Computed values

| Compound | Space group | Method | Result |
|---|---|---|---|
| Ge2TeS2 | Cc | DFT-PBEsol | unit cell volume (Z = 4) 661.4 Å³; volume per atom 33.07 Å³ |
| cubic Na2O | Fm-3m | DFT-PBE | unit cell volume (Z = 4) 176.3 Å³ |
| trigonal Dy3P2 | P-3m1 | rev-vdW-DF2 | unit cell volume 125.6 Å³; number of formula units Z 1 |
| tetragonal LaBiV2O8 | I-4m2 | PBEsol+U | unit cell volume 355.3 Å³; number of formula units Z 2 |
| cubic RuCu2Ag | F-43m | DFT-PBEsol | unit cell volume 216.8 Å³; number of atoms in the cell 16; volume per atom 13.55 Å³ |
| tetragonal SrCdO2 | P4/mmm | DFT-PBEsol | unit cell volume (4 atoms) 59.79 Å³; volume per atom 14.95 Å³ |
| monoclinic AuBO2 | P21/c | DFT-r2SCAN | unit cell volume 627.8 Å³; number of atoms in the cell 48 |
| Sn3SeTe2 | I4/mmm | mBEEF | unit cell volume (12 atoms) 363.4 Å³ |
| cubic ZnInF3 | Pm-3m | DFT-r2SCAN | unit cell volume 69.85 Å³; number of formula units Z 1 |
| rhombohedral Pt3Te2 | R32 | DFT-r2SCAN | unit cell volume (hexagonal axes) 319.1 Å³; number of formula units Z 3 |
| rhombohedral CaHf4S8 | R-3m | DFT-r2SCAN | unit cell volume (hexagonal axes, Z = 3) 901.3 Å³ |
| orthorhombic SnGe2SiO8 | Cmm2 | SevenNet-0+D3(BJ) (machine-learned potential) | unit cell volume 235.7 Å³; number of formula units Z 2; volume per atom 9.819 Å³ |
| monoclinic Ti5TaO12 | C2/m | DFT-r2SCAN | unit cell volume (Z = 2) 384.1 Å³ |
| rhombohedral Rb2HfZr3O9 | R3m | DFT-r2SCAN | unit cell volume (hexagonal axes) 694.8 Å³; number of atoms in the cell 45 |
| DyNbO4 | C2/c | DFT-PBEsol | unit cell volume 291.2 Å³; number of atoms in the cell 24; volume per atom 12.13 Å³ |
| hexagonal SnGe | P63/mmc | DFT-PBEsol | unit cell volume 93.25 Å³; number of formula units Z 2 |